formula  theory  remark  hole barrier height [eV]
1T-TaS2/1L BiOI contact  r2SCAN+rVV10 with HSE06 band edges  this method failed a lab check: a barrier's change between two contacts, against spectra  1.592
crystalline HfN on amorphous ZrO2 with 4.5 O/nm² between them  r2SCAN with HSE06 band edges  a learned potential made the glass; doubtful  4.172